monoclinic Ag1 Cd1 In1 Se3 (Cm, no. 8) by r²SCAN with spin–orbit coupling (remark: The undoped crystal's own electrons and holes change the coefficient by 10 μV/K or more up to 10¹⁸ per cm³ at 300 K, up to 10¹⁹ at 600 K and up to 10²⁰ at 900 K, and the second set's often at heavier doping and lower temperature too. Those values, of which some even have their sign reversed, hang on the gap, and on giving electrons and holes the same relaxation time. r2SCAN usually makes a gap too narrow. HSE06 gives these bands a gap of 0.71 eV) => undoped electrical conductivity over relaxation time at 300 K 0.041 ×10¹⁸ per Ω m s, undoped electrical conductivity over relaxation time at 600 K 0.59 ×10¹⁸ per Ω m s, undoped electrical conductivity over relaxation time at 900 K 1.6 ×10¹⁸ per Ω m s